Computed values

| formula | space group | case | functional | remark | ΔE$_f$(q = -1) with the Fermi energy at the VBM [eV] |
|---|---|---|---|---|---|
| tetragonal BaTiO$_3$ | P4mm | Al atom occupying a Ti lattice site, under the most favorable growth conditions for the defect | r²SCAN with HSE06 band edges | By its imaginary polar vibration the perfect crystal would distort at 0 K, and these numbers are for the undistorted form | 2.01 |